Computed values

r2SCAN+rVV10 gives CdFr2Br2Cl2 [I4/mmm, #139] a calculated direct band gap of 3.56 eV, a calculated Eg^SOC of 3.22 eV and a calculated lowest direct bandgap including spin-orbit interaction of 3.35 eV. HSE06 gives the Fe-Pd-Pt compound FePd2Pt [P4/mmm, #123] a calculated band-gap energy of 0.00 eV. HSE06 gives Fr3OI [P63/mmc] a calculated band-gap energy of 2.46 eV. HSE06 gives Ruddlesden-Popper TiSr2O4 [I4/mmm, #139] a magnetic moment per atom of 0.00 μ_B/atom.